DFT results

SCAN gives HfRhCuZn [I-4m2] a unit cell volume (Z = 2) of 116.1 Å³.
DFT (PBE) predicts that HfCo₂Si₂ [I4/mmm, #139] has a volume of the unit cell of 133.2 Å³, a number of atoms in the cell of 10 and a volume per atom of 13.32 Å³.
HSE06+D3 predicts that MgNiFeSnSe₄ [P6₃mc, #186] has a volume of the unit cell (Z = 2) of 314.7 Å³.
MEAM (force field) gives MnCoFe₂ [C2/m, #12] a unit cell volume of 93.87 Å³ and a number of atoms in the cell of 8.
r2SCAN meta-GGA predicts that Zn8SeTe7 [P3m1] has a unit-cell volume of 445.6 Å³, a number of atoms in the cell of 16 and a volume per atom of 27.85 Å³.
MACE-MPA-0 (machine-learned potential) gives Mn₃Ga [Pm-3n, #223] (remark: not the ground state) a unit-cell volume of 99.71 Å³ and a number of formula units Z of 2.
PET-OMAD-S+D3(BJ) (machine-learned potential) predicts that RbKS [P4₂/mmc, #131] has a unit cell volume (Z = 2) of 200.6 Å³.
DFT (PBEsol) predicts that CuBiS [P1] has a volume of the unit cell of 136.3 Å³ and a number of formula units Z of 2.